H$_{6}$N$_{2}$RbSe (C2/c, no. 15) | r2SCAN+rVV10 | closest interlayer contact distance 2.16 angstrom
HfTe5 (Cmcm) | r2SCAN+rVV10 | closest interlayer contact distance 4.25 angstrom